Simulation summary

According to r2SCAN, Ni4Pd3Pt (I4/mmm) has a first-neighbor distance r(Ni–Pd) of 2.61 Å and a first-neighbor distance r(Ni–Pt) of 2.61 Å.
According to r2SCAN, Ba3Au3In8 intermetallic (Immm, no. 71) has a first-neighbor distance r(Au–In) of 2.78 Å, a first-neighbor distance r(Ba–Au) of 3.35 Å and a first-neighbor distance r(Ba–In) of 3.60 Å.